Calculated properties

r2SCAN gives Na3AsO3S (R3c) a mean electron mass of 0.44 m_e.